CaSc4Sb5 (Immm) / r2SCAN+rVV10 / mean Bader charge (Ca): 1.37 e / mean Bader charge (Sc): 1.59 e / mean Bader charge (Sb): -1.54 e
LaRhIrGa2 (P4/nmm) / r²SCAN / mean Bader charge (La): 1.65 e / mean Bader charge (Rh): -0.84 e / mean Bader charge (Ir): -1.51 e / mean Bader charge (Ga): 0.35 e
RbFeUS3 (Cmcm) / r²SCAN / mean Bader charge (Rb): 0.84 e / mean Bader charge (Fe): 0.79 e / mean Bader charge (U): 1.96 e / mean Bader charge (S): -1.19 e
Co (P4132) / r²SCAN / mean Bader charge (Co): 0.00 e
SrAg2Al10 (Fmmm) / r²SCAN / mean Bader charge (Sr): 1.29 e / mean Bader charge (Ag): -1.19 e / mean Bader charge (Al): 0.11 e
MgZn2Ga (P4/mmm) / r²SCAN / mean Bader charge (Mg): 1.59 e / mean Bader charge (Zn): -0.45 e / mean Bader charge (Ga): -0.69 e
ZnVO(AsO4) (Pnma) / r²SCAN / mean Bader charge (Zn): 1.38 e / mean Bader charge (V): 1.96 e / mean Bader charge (As): 2.83 e / mean Bader charge (O): -1.23 e
EuNi2Ge2 (I4/mmm) / r²SCAN / mean Bader charge (Eu): 1.39 e / mean Bader charge (Ni): -0.29 e / mean Bader charge (Ge): -0.41 e
Mg2Pd3Au3 (Pmmm) / r²SCAN / mean Bader charge (Mg): 1.63 e / mean Bader charge (Pd): -0.47 e / mean Bader charge (Au): -0.61 e
KEuSiS4 (P2_1/m) / r²SCAN / mean Bader charge (K): 0.86 e / mean Bader charge (Eu): 1.79 e / mean Bader charge (Si): 2.71 e / mean Bader charge (S): -1.34 e
TaV5W6 (Immm) / r²SCAN / mean Bader charge (Ta): 0.53 e / mean Bader charge (V): 0.76 e / mean Bader charge (W): -0.72 e
Ni6Ga3Al (P2_1/m) / r²SCAN / mean Bader charge (Ni): -0.49 e / mean Bader charge (Ga): 0.33 e / mean Bader charge (Al): 1.93 e
Sc4O (Pm-3m) / r²SCAN / mean Bader charge (Sc): 0.40 e / mean Bader charge (O): -1.61 e
CrMn2AlC (P4/mmm) / r²SCAN / mean Bader charge (Cr): 0.49 e / mean Bader charge (Mn): 0.42 e / mean Bader charge (Al): 0.43 e / mean Bader charge (C): -1.75 e
Ni3GeS (Pmc2_1) / r²SCAN / mean Bader charge (Ni): 0.15 e / mean Bader charge (Ge): 0.15 e / mean Bader charge (S): -0.61 e
BaNi3Ge2 (C2/m) / r²SCAN / mean Bader charge (Ba): 1.21 e / mean Bader charge (Ni): -0.16 e / mean Bader charge (Ge): -0.36 e
GaAl14Si (Amm2) / r²SCAN / mean Bader charge (Ga): -0.71 e / mean Bader charge (Al): 0.15 e / mean Bader charge (Si): -1.40 e
Fr2AgInBr6 (Fm-3m) / r2SCAN+rVV10 / mean Bader charge (Fr): 0.87 e / mean Bader charge (Ag): 0.58 e / mean Bader charge (In): 1.50 e / mean Bader charge (Br): -0.64 e
Ta3WRu2 (Imma) / r²SCAN / mean Bader charge (Ta): 1.07 e / mean Bader charge (W): -0.76 e / mean Bader charge (Ru): -1.22 e
CsCdScO3 (Cmcm) / r²SCAN / mean Bader charge (Cs): 0.79 e / mean Bader charge (Cd): 1.24 e / mean Bader charge (Sc): 2.02 e / mean Bader charge (O): -1.35 e
TiSbS2 (C2/c) / r²SCAN / mean Bader charge (Ti): 1.74 e / mean Bader charge (Sb): 0.40 e / mean Bader charge (S): -1.07 e
Y2Co2Zn (C2/c) / r²SCAN / mean Bader charge (Y): 1.49 e / mean Bader charge (Co): -1.17 e / mean Bader charge (Zn): -0.64 e
Ca2Pd6GeB (R-3m) / r²SCAN / mean Bader charge (Ca): 1.44 e / mean Bader charge (Pd): -0.51 e / mean Bader charge (Ge): 0.03 e / mean Bader charge (B): 0.17 e
Sc2AgAu (P4/mmm) / r²SCAN / mean Bader charge (Sc): 1.61 e / mean Bader charge (Ag): -1.35 e / mean Bader charge (Au): -1.86 e
YMn4Ga4Al4 (I4/mmm) / r²SCAN / mean Bader charge (Y): 1.58 e / mean Bader charge (Mn): -0.48 e / mean Bader charge (Ga): -0.58 e / mean Bader charge (Al): 0.66 e
YNi2Al5 (Immm) / r²SCAN / mean Bader charge (Y): 1.70 e / mean Bader charge (Ni): -3.83 e / mean Bader charge (Al): 1.19 e
Gd3VO7 (C222_1) / r²SCAN / mean Bader charge (Gd): 2.15 e / mean Bader charge (V): 2.39 e / mean Bader charge (O): -1.26 e
Ca2NiPd3Sn4 (P-4m2) / r²SCAN / mean Bader charge (Ca): 1.45 e / mean Bader charge (Ni): -0.42 e / mean Bader charge (Pd): -0.98 e / mean Bader charge (Sn): 0.11 e
Na2SnS3·7H2O (P-1) / r2SCAN+rVV10 / mean Bader charge (Na): 0.89 e / mean Bader charge (Sn): 1.59 e / mean Bader charge (O): -1.25 e / mean Bader charge (H): 0.60 e / mean Bader charge (S): -0.99 e
Ba2YInS5 (Cmc21) / r2SCAN+rVV10 / mean Bader charge (Ba): 1.49 e / mean Bader charge (Y): 2.02 e / mean Bader charge (In): 1.30 e / mean Bader charge (S): -1.26 e
Gd2HgPb3 (Cmmm) / r²SCAN / mean Bader charge (Gd): 1.38 e / mean Bader charge (Hg): -0.64 e / mean Bader charge (Pb): -0.71 e
MoNi4Rh (C2/m) / r²SCAN / mean Bader charge (Mo): 0.79 e / mean Bader charge (Ni): -0.10 e / mean Bader charge (Rh): -0.41 e